Computed values

MgGa2SnN4 in Pmm2; PBEsol+D3; electron band mass: 0.12 m_e
Cd5Se2STe2 in Imm2; GGA-PBEsol (remark: doubtful: the gap is so narrow that the bands may be inverted); electron band mass: 0.05 m_e
FrAs4O6Br in P6/mmm; r²SCAN+rVV10; electron band mass: 0.41 m_e
Na3I2Br in Immm; r²SCAN+rVV10; electron band mass: 0.30 m_e
Rb2U3TcO12 in R-3m; r²SCAN; electron band mass: 16.00 m_e
CsEuSiS4 in P212121; r²SCAN+rVV10; electron band mass: 14.00 m_e
ZnMoO4 in C2/m; r²SCAN; electron band mass: 3.50 m_e
Si2TeSe3 in Cm; r²SCAN+rVV10; electron band mass: 0.62 m_e
Hg(NH2)Cl (ammoniated mercury) in Pmma; r²SCAN+rVV10; electron band mass: 0.56 m_e
BaCaMn2Cl8 in P-3; r²SCAN+U+rVV10; electron band mass: 2.00 m_e
Rb2Sn2BiSb in P3m1; r²SCAN+rVV10; electron band mass: 0.11 m_e
Li2NiF4 (lithium tetrafluoronickelate(II)) in Imma; r²SCAN+U; electron band mass: 8.80 m_e